Ge<sub>3</sub>Se<sub>2</sub>Te [#156]; r2SCAN+rVV10 shifted to the HSE06 gap; n<sub>∞</sub>: 5.23; high-frequency relative permittivity: 27.4; index of refraction n for 589 nm light: 5.93; Δn (long-wavelength limit): 0.335; Δn at 589 nm: 0.251; E<sub>onset</sub> (direct absorption, α = 1/μm): 0.85 eV
MnNbP<sub>2</sub> [#62]; r²SCAN; minimum Mn–P interatomic distance: 2.34 Å; minimum Nb–P interatomic distance: 2.54 Å
amorphous Sn67Ga17Hf16 oxide; r2SCAN+rVV10 (remark: a learned potential made the glass); mass density: 6.821 g cm⁻³; E-modulus: 126.456 GPa; average coordination number of the cations: 5.758; average bond length d<sub>avg</sub>: 2.052 Å; E<sub>form</sub>: -2.086 eV atom⁻¹
Ag<sub>2</sub>CuMo<sub>2</sub> [#107], +2.4% [001] uniaxial strain; r²SCAN; lattice parameter a: 2.645 Å; c: 21.96 Å; ρ: 10.19 g cm⁻³; mean NN distance: 2.645 Å; shortest Cu–neighbor distance in the first coordination shell: 2.645 Å; longest Cu–X distance (X = first-shell neighbor): 2.776 Å
LaSc3 [Imm2]; r²SCAN; first-neighbor distance r(Sc–Sc): 3.25 Å; minimum La–Sc interatomic distance: 3.33 Å
Ba<sub>2</sub>NpS<sub>6</sub> [#137], recoil-free γ-ray resonance absorption by neptunium-237; r2SCAN+rVV10; Np isomer shift δ (vs. NpAl<sub>2</sub>): 1 mm/s
Cr<sub>6</sub>O<sub>24</sub>P<sub>7</sub> [#11]; r2SCAN+U; ΔE<sub>hull</sub>: 54 meV per atom; ρ: 3.44 g cm⁻³
ordered Sc<sub>0.75</sub>Ga<sub>0.25</sub>N [#47]; PBEsol; formation energy from the elements: -1.6 eV atom⁻¹
Al<sub>2</sub>MnNiPt<sub>2</sub>Ti<sub>2</sub> [#115]; r²SCAN; real part of the relative permittivity at 633 nm: 17; absorptive part ε<sub>2</sub> of the complex permittivity for 633 nm light: 20
NaAlP2S6 [Fdd2]; r²SCAN; Raman shift Δν̃ of the most intense peak: 392 cm⁻¹; area fraction of the most intense Raman line in per cent: 33; Raman scattering efficiency of the most intense mode: 610 ×10⁻⁹ per cm per sr; total Raman scattering efficiency: 1800 ×10⁻⁹ per cm per sr; average electronic dielectric constant: 4.25
Ag<sub>2</sub>F<sub>6</sub>MgSr [#14]; HSE06; computed band gap: 4.2 eV
GaIn<sub>2</sub>N<sub>3</sub> [#156]; TASK; computed smallest direct gap: 0.699 eV
C<sub>14</sub>H<sub>12</sub>Cl<sub>4</sub>Sn [#15]; r2SCAN+rVV10; ΔE<sub>hull</sub>: 167 meV per atom; cohesive energy per atom: 4.82 eV atom⁻¹; ρ: 1.96 g cm⁻³; formation enthalpy with spin-orbit coupling: -0.148 eV atom⁻¹
LaY2PdAl3Si2 [Amm2]; r²SCAN; formation energy from the elements: -0.8 eV atom⁻¹
GeO<sub>6</sub>TiZn<sub>2</sub> [#146]; PBEsol; volume: 10 A^3/atom
TiMn2Se6 [P-3m1], at 2 GPa; r2SCAN+rVV10; lattice parameter a: 3.534 Å; c: 16.92 Å; ρ: 5.729 g cm⁻³; mean NN distance: 2.494 Å; shortest Ti–neighbor distance in the first coordination shell: 2.543 Å; longest Ti–X distance (X = first-shell neighbor): 2.543 Å
SSeSi [#46]; HSE06; computed band gap: 3.3 eV
C<sub>30</sub>H<sub>44</sub>P<sub>2</sub>PtS<sub>2</sub> [#2]; r2SCAN+rVV10; centre of gravity of the occupied H 1s states with respect to the top of the valence band: -5.94 eV; S 3p orbital occupancy per atom: 4.1; centre of gravity of the occupied S 3p states with respect to the top of the valence band: -3.64 eV
BaCaO8S2 [#164]; r²SCAN; Pugh ratio (K/G): 2.20; longitudinal wave velocity: 5.39 km s⁻¹; transverse acoustic velocity: 2.87 km s⁻¹; average sound speed v<sub>avg</sub>: 3.21 km s⁻¹; Debye temperature T<sub>D</sub>: 379 K; minimum lattice thermal conductivity: 0.98 W m⁻¹ K⁻¹
P<sub>6</sub>Sr [#70], at p = 1 GPa; MACE-MPA-0 (machine-learned potential) (remark: doubtful: it relaxed to a cell whose proportions differ from the given one's by over 8%); volume: 21 A^3/atom
Cu<sub>2</sub>HfSe<sub>3</sub> [#11]; r2SCAN+rVV10; volume: 21 A^3/atom
Cu<sub>5</sub>FePd<sub>4</sub> [#123]; r²SCAN; (ρλ)_max (worst transport axis): 19.4 ×10⁻¹⁶ Ω m²; transport spin polarization: 41 %
Al<sub>9</sub>CaCr<sub>2</sub> [#191]; r²SCAN; total magnetic moment per atom: 0.0 μB/atom
CoMg<sub>6</sub>Sn<sub>2</sub> [#189], neutral Sn-on-Mg antisite defect (Sn<sub>Mg</sub>) (8-fold site), 27-atom host supercell; PBEsol+DMFT; largest persistent d-electron local moment in the paramagnet: 0.281 μ_B; largest equal-time local magnetic moment of any d shell: 1.343 μ_B
Al<sub>5</sub>As<sub>2</sub>P<sub>2</sub>Sb [#44], at p = 2 GPa; PBEsol; softest optical mode frequency at q = 0 (negative if unstable): 54.62 cm⁻¹; κ<sub>l</sub>,avg (300 K): 22.36 W m⁻¹ K⁻¹; average κ<sub>L</sub> at room temperature (isotopically pure): 22.49 W m⁻¹ K⁻¹
Nb<sub>6</sub>PdRh(111) surface [#200], terminated by half a plane of Pd, with 3 Nb beneath; r²SCAN; perpendicular relaxation of the outermost palladium atoms away from the slab's central plane: -0.32 Å
Cd<sub>2</sub>O<sub>3</sub>Zn [#44]; r2SCAN with spin–orbit coupling (remark: The undoped crystal's own electrons and holes change the coefficient by 10 μV/K or more up to 10¹⁸ per cm³ at 300 K, up to 10²⁰ at 600 K and up to 10²⁰ at 900 K, and the second set's often at heavier doping and lower temperature too. Those values, of which some even have their sign reversed, hang on the gap, and on giving electrons and holes the same relaxation time. r2SCAN usually makes a gap too narrow. HSE06 gives these bands a gap of 1.25 eV); a-axis Seebeck coefficient α<sub>a</sub> (undoped, T = 300 K): -307 uV/K; a-axis Seebeck coefficient α<sub>a</sub> (undoped, T = 600 K): -151 uV/K; a-axis Seebeck coefficient α<sub>a</sub> (undoped, T = 900 K): -109 uV/K; intrinsic Seebeck coefficient along the b axis at room temperature: -286 uV/K; intrinsic Seebeck coefficient along the b axis at 600 K: -142 uV/K; intrinsic Seebeck coefficient along the b axis at 900 K: -105 uV/K
AlBeO<sub>4</sub>V(110) surface [#91]; r²SCAN; r2SCAN E<sub>ads</sub>(NH<sub>3</sub>, molecular): -1.45 eV
CaCr<sub>2</sub>O<sub>7</sub> (calcium dichromate) [#4]; r²SCAN; elastic tensor component C<sub>44</sub>: 5.7 GPa; elastic tensor component C<sub>55</sub>: 8.2 GPa; elastic tensor component C<sub>66</sub>: 13.1 GPa; elastic tensor component C<sub>15</sub>: 3.6 GPa; elastic tensor component C<sub>25</sub>: 1.8 GPa; elastic tensor component C<sub>35</sub>: -9.8 GPa
C2H6MnO6P2 [P-1]; r2SCAN+rVV10; minimum H–O interatomic distance: 1.00 Å; minimum H–C interatomic distance: 1.09 Å; minimum P–O interatomic distance: 1.50 Å; minimum Mn–O interatomic distance: 2.07 Å
AlCa<sub>3</sub> [#221]; PBEsol; softest optical mode frequency at q = 0 (negative if unstable): 117.2 cm⁻¹
Ge<sub>2</sub>IrPd<sub>3</sub>Si<sub>2</sub> [#6]; r2SCAN-L; density of states N(E) averaged over approximately E<sub>F</sub> ± 0.4 eV: 0.263 states/eV per atom